First-principles data

cubic FePd₇ (Fm3̄m, cubic) by DFT (r2SCAN) => cell volume (Z = 4) 470.1 Å³
tetragonal CaLa₂Cu₂O₆ (I4/mmm, tetragonal) by DFT (r2SCAN) => conventional cell volume (Z = 2) 280.9 Å³, volume per atom 12.77 Å³
cubic InNbO₄ (F4̄3m, cubic) by optB88-vdW => unit cell volume 727.6 Å³, number of formula units Z 4
orthorhombic SnCSi (Imm2, orthorhombic) by CHGNet 0.3.0 (machine-learned potential) => volume of the conventional unit cell (12 atoms) 207.5 Å³, volume per atom 17.29 Å³
cubic Co₁₃Ni₁₆ (I4̄3m, cubic) by DFT (r2SCAN) => volume of the unit cell (Z = 2) 626.4 Å³
orthorhombic BaCuSi₂As₃ (Pnma, orthorhombic) by DFT (r2SCAN) => conventional cell volume (Z = 4) 647.9 Å³
triclinic H₃F₂ (P1, triclinic) by r²SCAN+D3(BJ) => cell volume 111.5 Å³, number of formula units Z 2
LaCr3O6 (Pnma) by r²SCAN+U => unit cell volume (80 atoms) 897.6 Å³, volume per atom 11.22 Å³
orthorhombic BaCaHgSb₂ (Cmc2₁, orthorhombic) by r²SCAN+rVV10 => volume of the conventional unit cell (Z = 4) 675.6 Å³
antifluorite Mg₂Pb by MACE-MPA-0 (machine-learned potential) => unit-cell volume (12 atoms) 330.5 Å³
orthorhombic Zr₄MnGa₃ (Pmm2, orthorhombic) by DFT (r2SCAN) => cell volume (8 atoms) 153.6 Å³
BaCuAg2In (I4mm) by DFT (PBEsol) => cell volume V 234.8 Å³, number of formula units Z 2
cubic MgAg₂Cd (Fm3̄m, cubic) by DFT (r2SCAN) => unit cell volume 292.8 Å³, number of formula units Z 4
orthorhombic EuB₂O₃F₂ (Pnc2, orthorhombic) by r²SCAN+rVV10 => unit cell volume (Z = 2) 152.6 Å³
rhombohedral Sc₃CrO₆ (R3̄, rhombohedral) by vdW-DF2 => unit cell volume (hexagonal axes, 60 atoms) 722.4 Å³
tetragonal AcNbO₄ (I4₁/a, tetragonal) by r²SCAN+rVV10 => unit cell volume (Z = 4) 362.6 Å³
orthorhombic Mg₅Pd₆P (Cmmm, orthorhombic) by DFT (r2SCAN) => unit-cell volume 368.4 Å³, number of formula units Z 2
CsRb3Gd4Te8 (R-3m) by MACE-MPA-0 (machine-learned potential) => unit cell volume (hexagonal axes) 1906 Å³, number of formula units Z 3, volume per atom 39.71 Å³
KInClBr (P4mm) by DFT (PBE) => unit-cell volume (4 atoms) 118.9 Å³, volume per atom 29.73 Å³
tetragonal Zr₄AuIn₃ (P4/mmm, tetragonal) by PET-OMAD-S (machine-learned potential) => unit cell volume (Z = 1) 164.9 Å³, volume per atom 20.61 Å³
NaLa2AuO6 (P21/c) by HSEsol => cell volume 263.2 Å³, number of formula units Z 2
SnSi2Ge3 (I-4m2) by PET-OMat-S (machine-learned potential) => cell volume V 292.6 Å³, number of atoms in the cell 12
cubic ordered KTa₀.₅Nb₀.₅O₃ (Fm3̄m, cubic) by MACE-MPA-0 (machine-learned potential) => unit cell volume (40 atoms) 528.8 Å³, volume per atom 13.22 Å³
tetragonal Sr₂Se₃ (I4₁md, tetragonal) by DFT (PBEsol) => cell volume (20 atoms) 540.5 Å³
tetragonal CaRhAl₅ (P4/mmm, tetragonal) by DFT (r2SCAN) => cell volume 126.7 Å³, number of atoms in the cell 7
triclinic CsS₃ (P1̄, triclinic) by hybrid DFT (HSE06) => unit cell volume 532.1 Å³, number of formula units Z 4
rhombohedral ordered Ba₀.₅Sr₀.₅SO₄ (R3̄, rhombohedral) by DFT (PBEsol) => unit-cell volume (hexagonal axes) 518.0 Å³, number of atoms in the cell 36
monoclinic GaSbO₄ (P2₁/c, monoclinic) by MACE-MPA-0 (machine-learned potential) => conventional cell volume (12 atoms) 134.7 Å³, volume per atom 11.23 Å³
orthorhombic Ta₄NiH₅ (Imm2, orthorhombic) by DFT (r2SCAN) => volume of the unit cell 192.0 Å³, number of atoms in the cell 20
orthorhombic ZnGaAlO₄ (Imma, orthorhombic) by DFT (r2SCAN) => volume of the conventional unit cell 276.4 Å³, number of atoms in the cell 28, volume per atom 9.870 Å³
HfO2 (Pca21) by PET-OMat-S (machine-learned potential) => unit cell volume (12 atoms) 135.0 Å³
trigonal Ti₃CuC₂ (P3̄m1, trigonal) by DFT (r2SCAN) => conventional cell volume (Z = 1) 71.88 Å³